Computed values

Task: estimate the r2SCAN meta-GGA result for an interstitial fluorine atom at the interface of In0.5Al0.5P grown on (001)-oriented In0.5Ga0.5P (areal density 1.55 × 10¹⁴ cm⁻²).
Answer: bulk-to-interface segregation energy ΔE_seg (In0.5Ga0.5P bulk reference) -0.63 eV, bulk-to-interface segregation energy ΔE_seg (In0.5Al0.5P bulk reference) -0.06 eV and dopant energy in bulk In0.5Al0.5P relative to bulk In0.5Ga0.5P -0.57 eV

Q: What does r2SCAN meta-GGA give for Hf2ZrCo2Si3 (Cmcm)?
A: The average volume per atom is 15.2 Å^3/atom.

Task: estimate the r²SCAN shifted to the HSE06 gap result for Mg6MnS8 (Fm-3m).
Answer: direct contribution to the absorption coefficient at 589 nm 15 per μm and ideal solar cell efficiency for a 0.5 μm thick absorber with direct absorption only 19.6 %

Q: What does r2SCAN meta-GGA give for HfSbTi (Pnma)?
A: The ⟨V_Bader⟩(Hf) is 17.7 Å3, the ⟨V_Bader⟩(Ti) is 13.6 Å3 and the ⟨V_Bader⟩(Sb) is 29.2 Å3.